| Compound | Symmetry | Functional | HSE06 average phonon linewidth-to-frequency ratio at room temperature [%] |
|---|---|---|---|
| Ag3Te2 | P-421m, no. 113 | Boltzmann equation in the hybrid HSE06 | 10.5 |